Computed values

- GeO₆Si₂ (No. 21): r2SCAN unit cell volume (Z = 2) 260.7 Å³
- Au₃Ba₂Ga₄Mg (No. 115): r2SCAN unit cell volume (Z = 1) 232.8 Å³
- Mg₃Se₄Zn (No. 31): r2SCAN unit cell volume 405.3 Å³, number of formula units Z 2
- O₆S₂SrZn (No. 14): r2SCAN unit cell volume (40 atoms) 625.6 Å³
- Ca2MgSi2O7 (P-421m): r2SCAN+D3 unit cell volume 301.0 Å³, number of atoms in the cell 24
- LiOSTa (No. 166): r2SCAN unit cell volume (hexagonal axes) 296.4 Å³, number of formula units Z 6
- Al₃Ga₃N₄P₂ (No. 8): PET-OMat-S (machine-learned potential) unit cell volume 330.5 Å³, number of formula units Z 2
- Fe₃Ni₆S₈ (No. 160): r2SCAN unit cell volume (hexagonal axes) 784.4 Å³, number of atoms in the cell 51, volume per atom 15.38 Å³
- ordered Hf₀.₅Ti₀.₅Se₂ (No. 11): PBEsol unit cell volume (12 atoms) 252.5 Å³, volume per atom 21.05 Å³
- InWO2 (C2/m): r2SCAN+U unit cell volume (8 atoms) 118.3 Å³
- AuCu4Ni2 (P-1): PET-OMat-S (machine-learned potential) unit cell volume (Z = 1) 86.56 Å³
- Al₂PtSr (No. 63): r2SCAN unit cell volume (16 atoms) 357.4 Å³